{"formula": "tetragonal Mg₂CdZn₂Te₅", "sg": "I-4m2, tetragonal", "xc": "ensemble Monte Carlo (on r²SCAN's valleys corrected by HSE06)", "drop in electron drift velocity from its peak to its value at twice the peak field [%]": 31, "maximum electron drift velocity [10⁷ cm/s]": 1.48, "electric field to reach 90% of the maximum electron drift velocity [kV/cm]": 20, "electron drift mobility in the field direction from Monte Carlo simulation [cm2/V·s]": 810, "threshold field Eth for peak electron velocity [kV/cm]": 27, "mean electron energy ⟨E⟩ (F = 100 kV/cm) [eV]": 0.647}